DFT results

[r2SCAN+rVV10] K₃La₂BiTe₆ (C2/m): VBM-referenced center of mass of the occupied Bi 6s partial DOS = -10.17 eV, n(Bi 6p) per atom summed over filled states = 2.4, n(Te 5s) per atom summed over filled states = 1.8, VBM-referenced center of mass of the occupied Te 5s partial DOS = -9.56 eV, n(Te 5p) per atom summed over filled states = 4.8, VBM-referenced center of mass of the occupied Te 5p partial DOS = -1.08 eV
[r2SCAN+rVV10] Ba₂CaAl₂Sb₄ (C2/m): VBM-referenced center of mass of the occupied Sb 5p partial DOS = -2.24 eV
[r2SCAN+U] CsPuVI₆ (P312): VBM-referenced center of mass of the occupied V 3d partial DOS = -0.67 eV, n(I 5p) per atom summed over filled states = 5.4, VBM-referenced center of mass of the occupied I 5p partial DOS = -1.86 eV
[r2SCAN+rVV10] Pb₂PoI₂ (R3̄m): VBM-referenced center of mass of the occupied I 5p partial DOS = -2.04 eV
[r2SCAN+rVV10] Ba5Sb8S17 (C2/c): VBM-referenced center of mass of the occupied S 3p partial DOS = -2.11 eV
[r2SCAN+rVV10] TiTeSe₄ (C2/m): VBM-referenced center of mass of the occupied Se 4p partial DOS = -3.03 eV
[r2SCAN+rVV10] Sr₃Sn₂As₄ (P2₁/c): VBM-referenced center of mass of the occupied As 4p partial DOS = -1.80 eV
[r2SCAN+U] K₂NaUBr₆ (P2₁/c): VBM-referenced center of mass of the occupied Br 4p partial DOS = -3.29 eV